r2SCAN gives Zr₂LaBaO₆ (Fm3̄m, No. 225) a cell volume V of 584.2 Å³ and a number of atoms in the cell of 40.
PET-OMat-S (machine-learned potential) predicts that AlGaY₆C₂ (P4/mmm, No. 123) has a unit-cell volume of 231.0 Å³, a number of formula units Z of 1 and a volume per atom of 23.10 Å³.
r2SCAN predicts that Ba₄SrH₄(CN₂)₃ (P4/mbm, No. 127) has a unit-cell volume (36 atoms) of 617.0 Å³.
r2SCAN+D3(BJ) gives sudovikovite (PtSe₂) a unit cell volume (Z = 1) of 62.79 Å³.
r2SCAN predicts that monoclinic EuO₂H has a cell volume V (Z = 2) of 94.64 Å³ and a volume per atom of 11.83 Å³.
r2SCAN+rVV10 gives BiNa₆Sb (P4/nmm, No. 129) a volume of the conventional unit cell of 421.1 Å³, a number of atoms in the cell of 16 and a volume per atom of 26.32 Å³.
PET-OMat-S (machine-learned potential) predicts that PtRhMn₄ (F4̄3m, No. 216) (remark: not the ground state) has a volume of the unit cell (Z = 4) of 297.0 Å³ and a volume per atom of 12.37 Å³.
r2SCAN gives La11Au4In9 (Cmmm) a volume of the conventional unit cell (48 atoms) of 1387 Å³.
rev-vdW-DF2 predicts that NbS2 (Pa-3) has a volume of the unit cell of 223.4 Å³ and a number of atoms in the cell of 12.
r2SCAN gives Mg₃N₂ (R3̄c, No. 167) a conventional cell volume (hexagonal axes) of 357.0 Å³, a number of atoms in the cell of 30 and a volume per atom of 11.90 Å³.
r2SCAN predicts that GaHfSc₂C (P4/mmm, No. 123) has a unit cell volume (Z = 1) of 87.70 Å³ and a volume per atom of 17.54 Å³.
HSE06 gives BiAgO₃ (C2/m, No. 12) a unit cell volume (20 atoms) of 311.6 Å³ and a volume per atom of 15.58 Å³.